Calculated properties

## Ac1 B4 Cr3 O12 (R32)
r2SCAN+U results
me*: 5.40 m0

## film of InPO4(011) on SrO(100)
r2SCAN+rVV10 with HSE06 band edges results
Ev(film) - Ev(substrate): -2.31 eV
Ec(film) - Ec(substrate): -2.56 eV